With r2SCAN, we obtain for a (001) slab of francium rubidium tantalum telluride (FrRb2TaTe4) (I-42m, tetragonal) (film 9.2 angstroms in thickness) a surface energy γ of 0.14 J m-2.
With r2SCAN, we obtain for the intermetallic TiW2Re(112) surface (Immm, orthorhombic) a surface energy γ of 3.24 J m-2.
With r2SCAN+rVV10, we obtain for the TeSe5(-111) surface (P1, triclinic) a surface energy γ of 0.23 J m-2.
Calculations on a (110) slab of cadmium zinc selenide (CdZnSe2) (Pmn21, orthorhombic) (CdZnSe2-terminated, with CdZnSe2 beneath) with r2SCAN+rVV10 yield a surface energy γ of 0.43 J m-2.
Calculations on the intermetallic BaGaBi2(112) surface (I4/mmm, tetragonal) with r2SCAN+rVV10 yield a surface energy γ of 0.52 J m-2.
With PBEsol, we obtain for a (231) slab of barium scandium oxide (Ba4ScO4) (I4/m, tetragonal) (remark: perhaps lowered by a distortion) a surface energy γ of 0.40 J m-2.
With r2SCAN+rVV10, we obtain for the defect chalcopyrite HgGa2Se4(102) surface a surface energy γ of 0.57 J m-2.
With r2SCAN, we obtain for the intermetallic GdYAl4(311) surface (F-43m, cubic) a surface energy γ of 1.37 J m-2.
Calculations on the 6H-perovskite Ba3LaIr2O9(110) surface (terminated by Ba2O (out of Ba2Ir2O), with O, a half layer of O, 2 Ir (out of Ba2Ir2O) and 2 O beneath) with r2SCAN yield a surface energy γ of 1.17 J m-2.
Calculations on the intermetallic Cu3AgBe4(001) surface (P4/mmm, tetragonal) with r2SCAN yield a surface energy γ of 1.36 J m-2.
Calculations on the (021) surface of AlGe2As (Pmn21) with r2SCAN (remark: may be polar) yield a surface energy γ of 1.13 J m-2.
Calculations on the LuFe2BC(001) surface (Cmcm, orthorhombic) with r2SCAN yield a surface energy γ of 2.72 J m-2.
Calculations on a (120) slab of iridium tungsten oxide (Ir2WO6) (Pbcn, orthorhombic) with r2SCAN yield a surface energy γ of 1.57 J m-2.
Calculations on the intermetallic Pd2AuBi(100) surface (Fm-3m, cubic) (terminated by a half layer of AuBi, with 2 Pd beneath) with r2SCAN yield a surface energy γ of 1.00 J m-2.
Calculations on a (110) slab of zirconium telluride (Zr3Te) (P4/mmm, tetragonal) (film 7.8 angstroms in thickness) with SCAN+rVV10 (remark: doubtful: it includes the strain energy of another functional's geometry) yield a surface energy γ of 1.52 J m-2.
Calculations on the (100) surface of B5AsP4 (I-4m2) with r2SCAN+rVV10 yield a surface energy γ of 2.18 J m-2.
With SevenNet-0 (machine-learned potential), we obtain for the intermetallic SrAu2Zn2(100) surface (I4/mmm, tetragonal) (film 6.3 angstroms in thickness) a surface energy γ of 0.64 J m-2.
With r2SCAN, we obtain for a (111) slab of holmium boride (HoB12) (Fm-3m, cubic) a surface energy γ of 3.09 J m-2.
With r2SCAN, we obtain for a (010) slab of sodium aluminum oxide (NaAlO2) (Pna21, orthorhombic) a surface energy γ of 1.60 J m-2.
Calculations on the (001) surface of Sc2SeS2 (Fddd) with r2SCAN yield a surface energy γ of 0.59 J m-2.
Calculations on the (110) surface of MoIr (P4/mmm) (5.8 Å film) with MACE-MPA-0 (machine-learned potential) yield a surface energy γ of 3.17 J m-2.
With r2SCAN, we obtain for the (101) surface of Ni5InAl2 (I4/mmm) (no spin) a surface energy γ of 1.92 J m-2.
Calculations on the InAl2NAs2(010) surface (Cm, monoclinic) (film 7.5 angstroms in thickness) with PET-MAD-S 1.6 (machine-learned potential) yield a surface energy γ of 0.56 J m-2.
With r2SCAN, we obtain for the intermetallic ScZrIn(11-20) surface (P63/mmc, hexagonal) (ScZrIn-terminated, with ScZrIn beneath) a surface energy γ of 1.35 J m-2.
With r2SCAN, we obtain for the intermetallic Ba12PtAu6(321) surface (Im-3, cubic) (remark: perhaps lowered by a distortion) a surface energy γ of 0.31 J m-2.
Calculations on a (01-12) slab of copper tin chloride (CuSnCl3) (R3c, rhombohedral) with r2SCAN yield a surface energy γ of 0.09 J m-2.
With r2SCAN, we obtain for the (011) surface of monazite-type LaAsO4 (P21/c) (ending in O over O and LaAs) a surface energy γ of 0.56 J m-2.
With r2SCAN+rVV10, we obtain for the Cd2SeS(110) surface (I-42d, tetragonal) (Cd2SeS-terminated, with Cd2SeS beneath) a surface energy γ of 0.52 J m-2.
Calculations on the intermetallic Nb8Ir(110) surface (I4/mmm, tetragonal) (film 6.8 angstroms in thickness) with PBEsol yield a surface energy γ of 2.71 J m-2.
With vdW-DF2, we obtain for the (100) surface of TiRhPtZn (I-4m2) (6.0 Å film) (remark: doubtful: it includes the strain energy of another functional's geometry) a surface energy γ of 1.48 J m-2.
With r2SCAN, we obtain for a (102) slab of sodium iron sulfide (NaFeS2) (I-42d, tetragonal) a surface energy γ of 0.54 J m-2.
Calculations on the intermetallic BaSn2Bi(111) surface (P4/mmm, tetragonal) with r2SCAN+rVV10 yield a surface energy γ of 0.30 J m-2.